First-principles data

Crystal & Space group & Theory & Result \\
\hline
garnet-type Ca3Fe2Ge3O12 & - & r2SCAN + spin-orbit coupling & orbital magnetic moment of iron with spins along the a axis 0.011 μB \\
Mn3Ni & No. 59 & r2SCAN + spin-orbit coupling & orbital magnetic moment of nickel with spins along the a axis 0.034 μB; m_orb(Ni) for M ∥ b 0.030 μB \\
Sc2MnFe3 & P63/mmc & r2SCAN + spin-orbit coupling & m_orb(Sc) for M ∥ c -0.003 μB; orbital magnetic moment of scandium with spins along the a axis -0.001 μB \\
ScCoZn & No. 189 & r2SCAN + spin-orbit coupling & m_orb(Sc) for M ∥ c -0.001 μB \\
Nb2FePt & No. 123 & r2SCAN + spin-orbit coupling & m_orb(Pt) for M ∥ c -0.002 μB; orbital magnetic moment of niobium with spins along the a axis -0.001 μB; orbital magnetic moment of iron with spins along the a axis 0.041 μB \\
YCo2B2C & No. 139 & r2SCAN + spin-orbit coupling & m_orb(Co) for M ∥ c 0.032 μB; orbital magnetic moment of cobalt with spins along the a axis 0.059 μB \\
MnCoRuGe & F-43m & r2SCAN + spin-orbit coupling & Ru orbital moment for magnetization along [1 −1 1] -0.006 μB; Ge orbital moment for magnetization along [1 −1 1] -0.002 μB; Co orbital moment for magnetization along [110] 0.036 μB \\
Mo2CrB2 & No. 71 & r2SCAN + spin-orbit coupling & m_orb(Cr) for M ∥ c 0.002 μB \\
V4FeGaC2 & No. 187 & r2SCAN + spin-orbit coupling & orbital magnetic moment of iron with spins along the a axis 0.065 μB \\
K3Mo2Cl9 & No. 176 & r2SCAN + spin-orbit coupling & m_orb(Mo) for M ∥ c -0.053 μB; orbital magnetic moment of molybdenum with spins along the a axis -0.048 μB \\
Fe2PdP & No. 63 & r2SCAN + spin-orbit coupling & m_orb(Pd) for M ∥ c 0.004 μB \\
Mn2FeNi & No. 99 & r2SCAN + spin-orbit coupling & m_orb(Ni) for M ∥ c 0.051 μB; orbital magnetic moment of nickel with spins along the a axis 0.045 μB \\
YCoSi & No. 62 & r2SCAN + spin-orbit coupling & orbital magnetic moment of cobalt with spins along the a axis 0.046 μB \\
CrMn2Fe & No. 225 & r2SCAN + spin-orbit coupling & orbital magnetic moment of chromium with spins along the a axis -0.014 μB; orbital magnetic moment of manganese with spins along the a axis 0.007 μB; orbital magnetic moment of iron with spins along the a axis -0.013 μB \\
CoTa2Se5 & Cmcm & r2SCAN + spin-orbit coupling & m_orb(Co) for M ∥ b 0.078 μB; orbital magnetic moment of cobalt with spins along the a axis 0.073 μB; orbital magnetic moment of tantalum with spins along the a axis -0.018 μB \\
CrFe2Pt & No. 139 & r2SCAN + spin-orbit coupling & m_orb(Cr) for M ∥ c 0.030 μB; m_orb(Pt) for M ∥ c 0.063 μB; orbital magnetic moment of platinum with spins along the a axis 0.055 μB \\
Ni2MnIn & No. 139 & r2SCAN + spin-orbit coupling & m_orb(Ni) for M ∥ c 0.042 μB; orbital magnetic moment of nickel with spins along the a axis 0.030 μB \\
Sc2NiPt9 & P4/mmm & r2SCAN + spin-orbit coupling & m_orb(Ni) for M ∥ b 0.043 μB; m_orb(Ni) for M ∥ c 0.063 μB \\
Tl2CuCrS4 & No. 70 & r2SCAN + spin-orbit coupling & orbital magnetic moment of copper with spins along the a axis 0.011 μB; orbital magnetic moment of chromium with spins along the a axis -0.006 μB; m_orb(Cu) for M ∥ b 0.008 μB \\
VCr14Fe & No. 65 & r2SCAN + spin-orbit coupling & m_orb(V) for M ∥ c -0.017 μB; m_orb(V) for M ∥ b -0.016 μB \\
CrMn & Pm-3m & r2SCAN + spin-orbit coupling & orbital magnetic moment of chromium with spins along the a axis -0.018 μB; orbital magnetic moment of manganese with spins along the a axis 0.002 μB \\
SrAg2GaF8 & No. 10 & r2SCAN + spin-orbit coupling & m_orb(Ag) for M ∥ b 0.040 μB; m_orb(Ag) for M ∥ [0.07 0 1] 0.054 μB \\
VCr2Mn & No. 71 & r2SCAN + spin-orbit coupling & m_orb(V) for M ∥ c -0.021 μB; orbital magnetic moment of vanadium with spins along the a axis -0.018 μB \\
V2Ni3Rh4 & No. 12 & r2SCAN + spin-orbit coupling & m_orb(V) for M ∥ b -0.007 μB \\